Within r2SCAN+rVV10, cubic TmAu(110) on a cubic ScNi2(110) substrate is found to have a work of separation (WoS) of 3.25 J/m2, a shortest distance across the interface of 2.52 Å and a ΔΦ (TmAu relative to ScNi2) of -0.600 eV.
A (001) slab of Hf6N5 (C2/m, monoclinic) (outermost layer 2 N, subsurface 3 Hf and, on the other side, outermost layer 3 Hf, subsurface 3 N) was studied in DFT-r2SCAN, where its surface energy γ̄ (mean of top and bottom surfaces) equals 2.50 J/m2 and its mean tensile surface stress averaged over in-plane directions equals 0.0 N/m.
Within HSE06 with spin–orbit coupling, Ba2GaGeN (P2_1/m, monoclinic) is found to have a Seebeck coefficient S of the undoped material at 300 K of 266 μV/K, a Seebeck coefficient S of the undoped material at 600 K of 144 μV/K and a Seebeck coefficient S of the undoped material at 900 K of 97 μV/K.
Within r2SCAN+D3, FeCr2O4 (Fd-3m) (remark: D3 may have made this false) is found to have a spin moment of iron of 3.22 μB and a spin moment of chromium of 2.42 μB.
I4/mmm SrGa4(101) on Pnma SnSe(100) was studied in r2SCAN+rVV10 (remark: this method failed a lab check: work of separation), where its work of separation (WoS) equals 0.848 J/m2.
Within r2SCAN+U, Sr2NiTeO6 (I4/m, tetragonal) is found to have a spacing between the uppermost valence band and the next one of like spin of 0.00 eV.
KAgF4 (Cmcm, orthorhombic) (start: r²SCAN) was studied in G₀W₀@r2SCAN, where its minimum direct G0W0 band gap (r2SCAN starting point) equals 6.52 eV and its energy of the minimum direct gap above E_g in r²SCAN-based G₀W₀ equals 0.02 eV.
Within DFT-r2SCAN, V6GaSb (Amm2, orthorhombic) is found to have a total magnetic moment per atom of 0.12 μ_B/atom.
BeCd3SeTe3 (Amm2, orthorhombic) was studied in DD-RSH-CAM, where its calculated bandgap equals 2.01 eV.
Cd2GeSiP4 (I-4, tetragonal) was studied in DFT-r2SCAN, where its r2SCAN band gap before spin-orbit correction equals 1.62 eV.
Au8Zn2Ge (Cm, monoclinic) was studied in DFT-r2SCAN, where its DOS(E_F) (with SOC) equals 0.26 per eV per atom.
Mg2FeRh4Sn (P4/mmm, tetragonal) was studied in DFT-r2SCAN, where its optical dielectric constant (real part, 633 nm) equals 3.7 and its ε″(633 nm) equals 23.
Within r2SCAN with HSE06 band edges, cerium incorporated on the indium sublattice (Ce_In) in c-In2O3 (crystallographic site 24d, x/a = 0.28, y/b = 0, z/c = 0.25) (remark: further charges may be stable) is found to have a number of singly occupied orbitals in the +1 charge state of 0.00 and a number of singly occupied orbitals in the 0 charge state of 1.
A (11-20) slab of PbSnTe2 (R3m, rhombohedral) (film thickness 8.8 Å) was studied in MS2, where its surface EA equals 3.75 eV.
TaNbWMo (F-43m) (+2.25% uniaxial strain along [001], other dimensions held) was studied in HISS, where its DOS near E_F (about ±0.2 eV) equals 0.662 states/eV per atom, its ⟨v_F⟩ equals 7.206 10⁵ m/s, its ΔE vs. the undeformed cell equals 7.782 meV/atom and its σ_uniaxial (tensile > 0) equals 7.210 GPa.
Within r2SCAN with spin–orbit coupling, Ni2Ru (C2/m, monoclinic) is found to have a spin magnetization of 0.44 T.
Silicon incorporated on the gallium sublattice (Si_Ga) in Y4Ga2O9 (P2_1/c, monoclinic) (4e site at (0.45, 0.17, 0.12), most favorable growth conditions for the defect) was studied in r2SCAN with HSE06 band edges, where its formation energy (E_F = E_g/2) equals -1.04 eV.
Within DFT-r2SCAN, the (11-20) surface of Cr2GaC (R-3m) (4.3 Å film) (remark: doubtful) is found to have an E_vac − E_F of 4.26 eV.
Y5CoAg2 (Pbam, orthorhombic) was studied in DFT-r2SCAN, where its number of electrons in occupied 4d states per Y atom equals 2.1, its E_F-referenced center of mass of the occupied Y 4d partial DOS equals -1.49 eV, its number of electrons in occupied 3d states per Co atom equals 8.0, its E_F-referenced center of mass of the occupied Co 3d partial DOS equals -1.76 eV, its number of electrons in occupied 4d states per Ag atom equals 9.7 and its E_F-referenced center of mass of the occupied Ag 4d partial DOS equals -5.34 eV.
RbBiMgTe3 (P2_1/m, monoclinic) was studied in r2SCAN+rVV10 shifted to the HSE06 gap, where its calculated offset of the absorption onset above the band gap equals 0.27 eV, its E_onset (direct absorption, α = 10/μm) equals 2.40 eV, its absorption coefficient at 589 nm from direct transitions equals 0.00 per μm and its ideal solar cell efficiency for a 0.5 μm thick absorber with direct absorption only equals 15.7 %.
CaLa2Y2 (R-3m) was studied in DFT-r2SCAN, where its hyperbolic bandwidth equals 0.00 eV and its interband ε_2 averaged over 800–2500 nm equals 30.
amorphous 86ZrO2·10.4HfO2·3.6Al2O3 was studied in r2SCAN+rVV10 (remark: a learned potential made the glass), where its material density equals 5.702 g/cm³, its Young's modulus equals 132.510 GPa, its average number of nearest neighbors per cation equals 6.323, its average bond length d_avg equals 2.108 Å and its ΔE_f equals -3.633 eV/atom.
A random solid solution of CuIn0.625B0.375S2 (I-42d, tetragonal) was studied in DFT-HSE06, where its calculated bandgap equals 1.85 eV.
MgCo3Si7 (R-3c) was studied in DFT-r2SCAN, where its orbital-resolved DOS at E_F for Co 3d (eV⁻¹ per Co atom) equals 0.28 and its orbital-resolved DOS at E_F for Si 3p (eV⁻¹ per Si atom) equals 0.18.
Rb2MnF5 (P4/mmm) was studied in DFT-r2SCAN, where its calculated E_g (direct) equals 1.49 eV.
Within PBE0, Pb4GeSe3Te2 (R-3m, rhombohedral) is found to have a calculated lowest direct bandgap of 1.222 eV.
ZnAl3GeN5 (P2_1, monoclinic) was studied in DFT-HSE06, where its calculated E_g (direct) equals 4.54 eV.
Within r2SCAN+rVV10, AcNpN2I (P2_1/m, monoclinic) is found to have a principal component of the electric field gradient at the actinium site of 22.2 ×10²¹ V/m², a (V_xx − V_yy)/V_zz at the Ac site of 0.33, a principal component of the electric field gradient at the iodine site of -7.13 ×10²¹ V/m², a (V_xx − V_yy)/V_zz at the I site of 0.76, a magnitude of the I quadrupole coupling constant of 119 MHz and a highest nuclear quadrupole resonance frequency of iodine of 32.6 MHz.
Within r2SCAN+rVV10, tetragonal copper indium diselenide (101) on a tetragonal Sr4P2O(110) substrate is found to have a work of separation (WoS) of 0.936 J/m2, a shortest distance across the interface of 2.19 Å and an interfacial dipole of 2.25 eV.
NaLiS (P4_2/mmc, tetragonal) was studied in DFT-HSE06, where its volume equals 19.7 Å^3/atom.
Within r2SCAN with spin–orbit coupling, Sr2Cu2ZnO2Se2 (I4/mmm, tetragonal) (remark: The undoped crystal's own electrons and holes change the coefficient by 10 μV/K or more up to 10¹⁸ per cm³ at 900 K, and the second set's often at heavier doping and lower temperature too. Those values hang on the gap, and on giving electrons and holes the same relaxation time. r2SCAN usually makes a gap too narrow. HSE06 gives these bands a gap of 1.86 eV) is found to have a ratio of a-axis electrical conductivity to relaxation time at 600 K without doping of 0.00014 ×10¹⁸ per Ω m s, a ratio of a-axis electrical conductivity to relaxation time at 900 K without doping of 0.0089 ×10¹⁸ per Ω m s, an undoped electrical conductivity over relaxation time along the c axis at 600 K of 0.00013 ×10¹⁸ per Ω m s and an undoped electrical conductivity over relaxation time along the c axis at 900 K of 0.0087 ×10¹⁸ per Ω m s.
Within MS2, D019 MoIr3 ((0001) plane strained biaxially by -0.5%) (remark: doubtful: the average over energy may be far from the value at the Fermi level itself, and can even change the other way) is found to have a DOS near E_F (about ±0.2 eV) of 0.576 states/eV per atom.